Computed values

With r2SCAN + spin-orbit coupling, we obtain for free holes in CsPO3 (cesium metaphosphate) (#62) (remark: The holes are so heavy that they may hop rather than move in bands, which the calculation assumes) a thermopower at 900 K for a doping level of 1e+18 cm⁻³ of 844 μV K⁻¹, a thermopower at 900 K for a doping level of 1e+19 cm⁻³ of 646 μV K⁻¹, a thermopower at 900 K for a doping level of 1e+20 cm⁻³ of 447 μV K⁻¹ and a thermopower at 900 K for a doping level of 1e+21 cm⁻³ of 248 μV K⁻¹.

Calculations on electron carriers in SrLaAgSe2S (#63) with r2SCAN + spin-orbit coupling yield a thermopower at 900 K for a doping level of 1e+18 cm⁻³ of -624 μV K⁻¹, a thermopower at 900 K for a doping level of 1e+19 cm⁻³ of -426 μV K⁻¹, a thermopower at 900 K for a doping level of 1e+20 cm⁻³ of -234 μV K⁻¹ and a thermopower at 900 K for a doping level of 1e+21 cm⁻³ of -80 μV K⁻¹.

Calculations on free holes in Mg3MoO6 (#148) with HSE06 + spin-orbit coupling (remark: The holes are so heavy that they may hop rather than move in bands, which the calculation assumes) yield a thermopower at 900 K for a doping level of 1e+18 cm⁻³ of 844 μV K⁻¹, a thermopower at 900 K for a doping level of 1e+19 cm⁻³ of 646 μV K⁻¹, a thermopower at 900 K for a doping level of 1e+20 cm⁻³ of 448 μV K⁻¹ and a thermopower at 900 K for a doping level of 1e+21 cm⁻³ of 249 μV K⁻¹.

With r2SCAN + spin-orbit coupling, we obtain for free holes in Ca2MgWO6 (calcium magnesium tungstate) (#14) (remark: The holes are so heavy that they may hop rather than move in bands, which the calculation assumes) a thermopower at 900 K for a doping level of 1e+18 cm⁻³ of 942 μV K⁻¹, a thermopower at 900 K for a doping level of 1e+19 cm⁻³ of 744 μV K⁻¹, a thermopower at 900 K for a doping level of 1e+20 cm⁻³ of 546 μV K⁻¹ and a thermopower at 900 K for a doping level of 1e+21 cm⁻³ of 350 μV K⁻¹.

Calculations on free holes in Sr3AlAs3 (#64) with r2SCAN + spin-orbit coupling (remark: The undoped crystal's own electrons and holes change the coefficient by 10 μV/K or more up to 10¹⁸ per cm³ at 900 K, and the second set's often at heavier doping and lower temperature too. Those values hang on the gap, and on giving electrons and holes the same relaxation time. r2SCAN usually makes a gap too narrow. HSE06 gives these bands a gap of 1.52 eV) yield a thermopower at 900 K for a doping level of 1e+18 cm⁻³ of 700 μV K⁻¹, a thermopower at 900 K for a doping level of 1e+19 cm⁻³ of 517 μV K⁻¹, a thermopower at 900 K for a doping level of 1e+20 cm⁻³ of 322 μV K⁻¹ and a thermopower at 900 K for a doping level of 1e+21 cm⁻³ of 146 μV K⁻¹.

Calculations on electron carriers in Tl3NbS4 (#217) with r2SCAN + spin-orbit coupling yield a thermopower at 900 K for a doping level of 1e+18 cm⁻³ of -688 μV K⁻¹, a thermopower at 900 K for a doping level of 1e+19 cm⁻³ of -491 μV K⁻¹, a thermopower at 900 K for a doping level of 1e+20 cm⁻³ of -301 μV K⁻¹ and a thermopower at 900 K for a doping level of 1e+21 cm⁻³ of -154 μV K⁻¹.

With r2SCAN + spin-orbit coupling, we obtain for electron carriers in AgBiSCl2 (#63) (remark: The undoped crystal's own electrons and holes change the coefficient by 10 μV/K or more up to 10¹⁸ per cm³ at 900 K, and the second set's often at heavier doping and lower temperature too. Those values hang on the gap, and on giving electrons and holes the same relaxation time. r2SCAN usually makes a gap too narrow. HSE06 gives these bands a gap of 1.55 eV) a thermopower at 900 K for a doping level of 1e+18 cm⁻³ of -410 μV K⁻¹, a thermopower at 900 K for a doping level of 1e+19 cm⁻³ of -434 μV K⁻¹, a thermopower at 900 K for a doping level of 1e+20 cm⁻³ of -245 μV K⁻¹ and a thermopower at 900 K for a doping level of 1e+21 cm⁻³ of -80 μV K⁻¹.

Calculations on free holes in Na2SrP4O12 (#125) with r2SCAN + spin-orbit coupling yield a thermopower at 900 K for a doping level of 1e+18 cm⁻³ of 769 μV K⁻¹, a thermopower at 900 K for a doping level of 1e+19 cm⁻³ of 571 μV K⁻¹, a thermopower at 900 K for a doping level of 1e+20 cm⁻³ of 374 μV K⁻¹ and a thermopower at 900 K for a doping level of 1e+21 cm⁻³ of 188 μV K⁻¹.

With HSE06 + spin-orbit coupling, we obtain for electron carriers in YMgCuP2 (#156) a thermopower at 900 K for a doping level of 1e+18 cm⁻³ of -220 μV K⁻¹, a thermopower at 900 K for a doping level of 1e+19 cm⁻³ of -470 μV K⁻¹, a thermopower at 900 K for a doping level of 1e+20 cm⁻³ of -291 μV K⁻¹ and a thermopower at 900 K for a doping level of 1e+21 cm⁻³ of -133 μV K⁻¹.

With r2SCAN + spin-orbit coupling, we obtain for holes in SrNb2O4 (Pbcm) a thermopower at 900 K for a doping level of 1e+18 cm⁻³ of 590 μV K⁻¹, a thermopower at 900 K for a doping level of 1e+19 cm⁻³ of 395 μV K⁻¹, a thermopower at 900 K for a doping level of 1e+20 cm⁻³ of 207 μV K⁻¹ and a thermopower at 900 K for a doping level of 1e+21 cm⁻³ of 80 μV K⁻¹.

Calculations on electrons in NaSmS2 (R-3m) with r2SCAN + spin-orbit coupling yield a thermopower at 900 K for a doping level of 1e+18 cm⁻³ of -678 μV K⁻¹, a thermopower at 900 K for a doping level of 1e+19 cm⁻³ of -480 μV K⁻¹, a thermopower at 900 K for a doping level of 1e+20 cm⁻³ of -286 μV K⁻¹ and a thermopower at 900 K for a doping level of 1e+21 cm⁻³ of -118 μV K⁻¹.

With r2SCAN + spin-orbit coupling, we obtain for electrons in TbVO4 (I41/amd) a thermopower at 900 K for a doping level of 1e+18 cm⁻³ of -660 μV K⁻¹, a thermopower at 900 K for a doping level of 1e+19 cm⁻³ of -462 μV K⁻¹, a thermopower at 900 K for a doping level of 1e+20 cm⁻³ of -268 μV K⁻¹ and a thermopower at 900 K for a doping level of 1e+21 cm⁻³ of -103 μV K⁻¹.

Calculations on free holes in Li8CeO6 (#148) with r2SCAN + spin-orbit coupling yield a thermopower at 900 K for a doping level of 1e+18 cm⁻³ of 843 μV K⁻¹, a thermopower at 900 K for a doping level of 1e+19 cm⁻³ of 645 μV K⁻¹, a thermopower at 900 K for a doping level of 1e+20 cm⁻³ of 446 μV K⁻¹ and a thermopower at 900 K for a doping level of 1e+21 cm⁻³ of 248 μV K⁻¹.

With HSE06 + spin-orbit coupling, we obtain for free holes in SrSnGeO5 (#15) a thermopower at 900 K for a doping level of 1e+18 cm⁻³ of 786 μV K⁻¹, a thermopower at 900 K for a doping level of 1e+19 cm⁻³ of 588 μV K⁻¹, a thermopower at 900 K for a doping level of 1e+20 cm⁻³ of 389 μV K⁻¹ and a thermopower at 900 K for a doping level of 1e+21 cm⁻³ of 188 μV K⁻¹.

Calculations on free holes in Zn2ScSbO6 (#146) with r2SCAN + spin-orbit coupling yield a thermopower at 900 K for a doping level of 1e+18 cm⁻³ of 860 μV K⁻¹, a thermopower at 900 K for a doping level of 1e+19 cm⁻³ of 662 μV K⁻¹, a thermopower at 900 K for a doping level of 1e+20 cm⁻³ of 464 μV K⁻¹ and a thermopower at 900 K for a doping level of 1e+21 cm⁻³ of 265 μV K⁻¹.

Calculations on electron carriers in Zn4Se3S (#215) with HSE06 + spin-orbit coupling yield a thermopower at 900 K for a doping level of 1e+18 cm⁻³ of -399 μV K⁻¹, a thermopower at 900 K for a doping level of 1e+19 cm⁻³ of -210 μV K⁻¹ and a thermopower at 900 K for a doping level of 1e+20 cm⁻³ of -73 μV K⁻¹.

With HSE06 + spin-orbit coupling, we obtain for free holes in CsLuS2 (#166) a thermopower at 900 K for a doping level of 1e+18 cm⁻³ of 707 μV K⁻¹, a thermopower at 900 K for a doping level of 1e+19 cm⁻³ of 510 μV K⁻¹, a thermopower at 900 K for a doping level of 1e+20 cm⁻³ of 317 μV K⁻¹ and a thermopower at 900 K for a doping level of 1e+21 cm⁻³ of 156 μV K⁻¹.

With r2SCAN + spin-orbit coupling, we obtain for electron carriers in CaInBr3 (#63) a thermopower at 900 K for a doping level of 1e+18 cm⁻³ of -702 μV K⁻¹, a thermopower at 900 K for a doping level of 1e+19 cm⁻³ of -505 μV K⁻¹, a thermopower at 900 K for a doping level of 1e+20 cm⁻³ of -316 μV K⁻¹ and a thermopower at 900 K for a doping level of 1e+21 cm⁻³ of -152 μV K⁻¹.

Calculations on free holes in Cd2Sn2Sb3As (#5) with HSE06 + spin-orbit coupling yield a thermopower at 900 K for a doping level of 1e+18 cm⁻³ of -52 μV K⁻¹, a thermopower at 900 K for a doping level of 1e+19 cm⁻³ of 120 μV K⁻¹, a thermopower at 900 K for a doping level of 1e+20 cm⁻³ of 180 μV K⁻¹ and a thermopower at 900 K for a doping level of 1e+21 cm⁻³ of 77 μV K⁻¹.

With r2SCAN + spin-orbit coupling, we obtain for free holes in BaLaAlO4 (#19) a thermopower at 900 K for a doping level of 1e+18 cm⁻³ of 843 μV K⁻¹, a thermopower at 900 K for a doping level of 1e+19 cm⁻³ of 645 μV K⁻¹, a thermopower at 900 K for a doping level of 1e+20 cm⁻³ of 447 μV K⁻¹ and a thermopower at 900 K for a doping level of 1e+21 cm⁻³ of 249 μV K⁻¹.

With r2SCAN + spin-orbit coupling, we obtain for free holes in YScN2 (#123) (remark: The undoped crystal's own electrons and holes change the coefficient by 10 μV/K or more up to 10¹⁹ per cm³ at 600 K and up to 10¹⁹ at 900 K, and the second set's often at heavier doping and lower temperature too. Those values, of which some even have their sign reversed, hang on the gap, and on giving electrons and holes the same relaxation time. r2SCAN usually makes a gap too narrow. HSE06 gives these bands a gap of 0.97 eV) a thermopower at 900 K for a doping level of 1e+18 cm⁻³ of -94 μV K⁻¹, a thermopower at 900 K for a doping level of 1e+19 cm⁻³ of 105 μV K⁻¹, a thermopower at 900 K for a doping level of 1e+20 cm⁻³ of 275 μV K⁻¹ and a thermopower at 900 K for a doping level of 1e+21 cm⁻³ of 132 μV K⁻¹.

With HSE06 + spin-orbit coupling, we obtain for holes in Ag2In2Se3S (C2) a thermopower at 900 K for a doping level of 1e+18 cm⁻³ of 678 μV K⁻¹, a thermopower at 900 K for a doping level of 1e+19 cm⁻³ of 485 μV K⁻¹, a thermopower at 900 K for a doping level of 1e+20 cm⁻³ of 297 μV K⁻¹ and a thermopower at 900 K for a doping level of 1e+21 cm⁻³ of 142 μV K⁻¹.

Calculations on free holes in MoO3 (molybdenum trioxide) (#129) with HSE06 + spin-orbit coupling yield a thermopower at 900 K for a doping level of 1e+18 cm⁻³ of -258 μV K⁻¹, a thermopower at 900 K for a doping level of 1e+19 cm⁻³ of 394 μV K⁻¹, a thermopower at 900 K for a doping level of 1e+20 cm⁻³ of 346 μV K⁻¹ and a thermopower at 900 K for a doping level of 1e+21 cm⁻³ of 151 μV K⁻¹.

Calculations on free holes in gamma-tantalum oxynitride with r2SCAN + spin-orbit coupling yield a thermopower at 900 K for a doping level of 1e+18 cm⁻³ of 800 μV K⁻¹, a thermopower at 900 K for a doping level of 1e+19 cm⁻³ of 602 μV K⁻¹, a thermopower at 900 K for a doping level of 1e+20 cm⁻³ of 403 μV K⁻¹ and a thermopower at 900 K for a doping level of 1e+21 cm⁻³ of 204 μV K⁻¹.